Computed values

Ca2Rh5Ga4 [Fmmm] by r²SCAN -> energy above the convex hull 54 meV per atom, atomisation energy per atom 4.57 eV per atom, total DOS at the Fermi energy 0.55 per eV per atom, bare electronic specific heat coefficient γ 14.2 mJ/(mol K²), mass density 7.25 g cm⁻³
zirconium niobium silicide ZrNbSi [P4/nmm, tetragonal] by r²SCAN -> energy above the convex hull 13 meV per atom, atomisation energy per atom 6.39 eV per atom, total DOS at the Fermi energy 0.41 per eV per atom, bare electronic specific heat coefficient γ 2.88 mJ/(mol K²), mass density 6.46 g cm⁻³
Pd5Si [C2/m] by r²SCAN -> energy above the convex hull 64 meV per atom, atomisation energy per atom 4.54 eV per atom, total DOS at the Fermi energy 0.52 per eV per atom, bare electronic specific heat coefficient γ 7.38 mJ/(mol K²), mass density 10.64 g cm⁻³; vs experimental value: Pd5Si (monoclinic, P21): density 10.76 g/cm³ (calculated from X-ray cell)
lanthanum zinc oxide La3ZnO [Imma, orthorhombic] by r2SCAN+rVV10 -> energy above the convex hull 14 meV per atom, atomisation energy per atom 4.82 eV per atom, total DOS at the Fermi energy 0.62 per eV per atom, bare electronic specific heat coefficient γ 7.35 mJ/(mol K²), mass density 6.66 g cm⁻³
calcium nickel rhodium germanide CaNiRhGe2 [I-4m2, tetragonal] by r²SCAN -> energy above the convex hull 39 meV per atom, atomisation energy per atom 4.66 eV per atom, total DOS at the Fermi energy 0.55 per eV per atom, bare electronic specific heat coefficient γ 6.45 mJ/(mol K²), mass density 6.73 g cm⁻³
yttrium nickel indium germanide Y7Ni5In6Ge3 [P-6, hexagonal] by r²SCAN -> energy above the convex hull 0.0 meV per atom, atomisation energy per atom 4.43 eV per atom, total DOS at the Fermi energy 0.36 per eV per atom, bare electronic specific heat coefficient γ 17.6 mJ/(mol K²), mass density 6.98 g cm⁻³
NpRh3 [Pm-3m] by r²SCAN -> energy above the convex hull 0.0 meV per atom, atomisation energy per atom 5.73 eV per atom, total DOS at the Fermi energy 1.08 per eV per atom, bare electronic specific heat coefficient γ 10.20 mJ/(mol K²), mass density 13.95 g cm⁻³, energy of formation including the spin-orbit interaction -0.581 eV per atom; vs experimental value: Sommerfeld coefficient 84.8 mJ/(mol K²)
MgGa4 [I4/mmm] by r²SCAN -> energy above the convex hull 94 meV per atom, atomisation energy per atom 2.62 eV per atom, total DOS at the Fermi energy 0.31 per eV per atom, bare electronic specific heat coefficient γ 3.70 mJ/(mol K²), mass density 5.27 g cm⁻³
MgNiPtZn intermetallic [I-4m2, tetragonal] by r²SCAN -> energy above the convex hull 83 meV per atom, atomisation energy per atom 3.88 eV per atom, total DOS at the Fermi energy 0.28 per eV per atom, bare electronic specific heat coefficient γ 2.68 mJ/(mol K²), mass density 10.42 g cm⁻³, energy of formation including the spin-orbit interaction -0.484 eV per atom
Ti4GeSb7 [Pm] by r²SCAN -> energy above the convex hull 51 meV per atom, atomisation energy per atom 3.74 eV per atom, total DOS at the Fermi energy 0.36 per eV per atom, bare electronic specific heat coefficient γ 10.1 mJ/(mol K²), mass density 7.29 g cm⁻³, energy of formation including the spin-orbit interaction -0.372 eV per atom
LaMg6In6 [Immm] by r²SCAN -> energy above the convex hull 16 meV per atom, atomisation energy per atom 2.46 eV per atom, total DOS at the Fermi energy 0.32 per eV per atom, bare electronic specific heat coefficient γ 9.9 mJ/(mol K²), mass density 5.16 g cm⁻³
ScCo3Al2 [P-3m1] by r²SCAN -> energy above the convex hull 21 meV per atom, atomisation energy per atom 4.67 eV per atom, total DOS at the Fermi energy 0.35 per eV per atom, bare electronic specific heat coefficient γ 4.92 mJ/(mol K²), mass density 6.07 g cm⁻³
barium gallium aluminum silicide Ba2Ga3Al4Si [P-4m2, tetragonal] by r²SCAN -> energy above the convex hull 40 meV per atom, atomisation energy per atom 3.54 eV per atom, total DOS at the Fermi energy 0.23 per eV per atom, bare electronic specific heat coefficient γ 5.4 mJ/(mol K²), mass density 4.58 g cm⁻³
LaCoSn3 intermetallic [I4mm, tetragonal] by r²SCAN -> energy above the convex hull 16 meV per atom, atomisation energy per atom 4.12 eV per atom, total DOS at the Fermi energy 0.40 per eV per atom, bare electronic specific heat coefficient γ 4.75 mJ/(mol K²), mass density 7.75 g cm⁻³, energy of formation including the spin-orbit interaction -0.434 eV per atom
lanthanum copper phosphide LaCu4P2 [R-3m, rhombohedral] by r²SCAN -> energy above the convex hull 25 meV per atom, atomisation energy per atom 4.33 eV per atom, total DOS at the Fermi energy 0.17 per eV per atom, bare electronic specific heat coefficient γ 2.80 mJ/(mol K²), mass density 7.06 g cm⁻³
strontium titanium oxide Sr4Ti4O11 [Amm2, orthorhombic] by r2SCAN+U -> energy above the convex hull 44 meV per atom, total DOS at the Fermi energy 0.17 per eV per atom, bare electronic specific heat coefficient γ 7.8 mJ/(mol K²), mass density 4.93 g cm⁻³
uranium molybdenum boride U5Mo10B24 [Pmmn, orthorhombic] by r²SCAN -> energy above the convex hull 0.0 meV per atom, atomisation energy per atom 6.54 eV per atom, total DOS at the Fermi energy 0.38 per eV per atom, bare electronic specific heat coefficient γ 34.7 mJ/(mol K²), mass density 9.77 g cm⁻³, energy of formation including the spin-orbit interaction -0.596 eV per atom
CaPt2Al intermetallic [Pmmn, orthorhombic] by r²SCAN -> energy above the convex hull 135 meV per atom, atomisation energy per atom 5.26 eV per atom, total DOS at the Fermi energy 0.29 per eV per atom, bare electronic specific heat coefficient γ 2.76 mJ/(mol K²), mass density 9.41 g cm⁻³, energy of formation including the spin-orbit interaction -0.962 eV per atom
RbCaMn2Cl8 [P-3] by r2SCAN+U+rVV10 -> energy above the convex hull 128 meV per atom, total DOS at the Fermi energy 0.66 per eV per atom, bare electronic specific heat coefficient γ 18.6 mJ/(mol K²), mass density 2.61 g cm⁻³
LaCu6Ge2 [P4/mmm] by r²SCAN -> energy above the convex hull 69 meV per atom, atomisation energy per atom 4.16 eV per atom, total DOS at the Fermi energy 0.35 per eV per atom, bare electronic specific heat coefficient γ 7.38 mJ/(mol K²), mass density 8.05 g cm⁻³
YNi4Au [F-43m] by r²SCAN -> energy above the convex hull 32 meV per atom, atomisation energy per atom 4.70 eV per atom, total DOS at the Fermi energy 0.83 per eV per atom, bare electronic specific heat coefficient γ 11.76 mJ/(mol K²), mass density 10.42 g cm⁻³, energy of formation including the spin-orbit interaction -0.349 eV per atom
Sc2Al3Ge2 [C2/m] by r²SCAN -> energy above the convex hull 30 meV per atom, atomisation energy per atom 4.32 eV per atom, total DOS at the Fermi energy 0.31 per eV per atom, bare electronic specific heat coefficient γ 5.11 mJ/(mol K²), mass density 4.26 g cm⁻³
La2Pd4GaAl3 [P-4m2] by r²SCAN -> energy above the convex hull 15 meV per atom, atomisation energy per atom 4.67 eV per atom, total DOS at the Fermi energy 0.68 per eV per atom, bare electronic specific heat coefficient γ 16.0 mJ/(mol K²), mass density 7.20 g cm⁻³
ScMnPt6 intermetallic [P4/mmm, tetragonal] by r²SCAN -> energy above the convex hull 7 meV per atom, atomisation energy per atom 5.98 eV per atom, total DOS at the Fermi energy 0.80 per eV per atom, bare electronic specific heat coefficient γ 15.12 mJ/(mol K²), mass density 17.17 g cm⁻³, energy of formation including the spin-orbit interaction -0.782 eV per atom
GdEr4Al15 intermetallic [R-3m, rhombohedral] by r²SCAN -> energy above the convex hull 2 meV per atom, total DOS at the Fermi energy 0.27 per eV per atom, bare electronic specific heat coefficient γ 12.8 mJ/(mol K²), mass density 5.42 g cm⁻³, net magnetic moment excluding Er 4f moments 0.00 μB per formula unit
BaZn2GaAl intermetallic [I4mm, tetragonal] by r²SCAN -> energy above the convex hull 53 meV per atom, atomisation energy per atom 2.59 eV per atom, total DOS at the Fermi energy 0.43 per eV per atom, bare electronic specific heat coefficient γ 5.05 mJ/(mol K²), mass density 5.43 g cm⁻³
C15 HfZn2 [Fd-3m, cubic] by r²SCAN -> energy above the convex hull 0.0 meV per atom, atomisation energy per atom 3.39 eV per atom, total DOS at the Fermi energy 0.45 per eV per atom, bare electronic specific heat coefficient γ 3.15 mJ/(mol K²), mass density 10.62 g cm⁻³, energy of formation including the spin-orbit interaction -0.286 eV per atom; vs experimental value: Sommerfeld coefficient 19.8 mJ/(mol K²) (cubic Laves, MgCu2 type, zero magnetic field, low-temperature heat capacity)
copper chloride CuCl5 [P2/m, monoclinic] by r2SCAN+rVV10 -> energy above the convex hull 104 meV per atom, atomisation energy per atom 2.18 eV per atom, total DOS at the Fermi energy 0.56 per eV per atom, bare electronic specific heat coefficient γ 7.86 mJ/(mol K²), mass density 2.85 g cm⁻³
CrPtZn2 intermetallic [Fm-3m, cubic] by r²SCAN -> energy above the convex hull 0.0 meV per atom, atomisation energy per atom 3.42 eV per atom, total DOS at the Fermi energy 0.22 per eV per atom, bare electronic specific heat coefficient γ 2.04 mJ/(mol K²), mass density 11.1 g cm⁻³, energy of formation including the spin-orbit interaction -0.378 eV per atom
FePt3Cu intermetallic [C2/c, monoclinic] by r²SCAN -> energy above the convex hull 52 meV per atom, atomisation energy per atom 5.36 eV per atom, total DOS at the Fermi energy 0.62 per eV per atom, bare electronic specific heat coefficient γ 7.35 mJ/(mol K²), mass density 16.59 g cm⁻³, energy of formation including the spin-orbit interaction -0.218 eV per atom
Ta5VIr2 intermetallic [P-4m2, tetragonal] by r²SCAN -> energy above the convex hull 27 meV per atom, atomisation energy per atom 7.86 eV per atom, total DOS at the Fermi energy 0.37 per eV per atom, bare electronic specific heat coefficient γ 7.04 mJ/(mol K²), mass density 16.92 g cm⁻³, energy of formation including the spin-orbit interaction -0.542 eV per atom
rubidium neptunium fluoride Rb4NpF10 [I4/m, tetragonal] by r2SCAN+U -> energy above the convex hull 27 meV per atom, total DOS at the Fermi energy 0.52 per eV per atom, bare electronic specific heat coefficient γ 18.4 mJ/(mol K²), mass density 4.24 g cm⁻³, DOS(E_F) (with SOC) 0.52 per eV per atom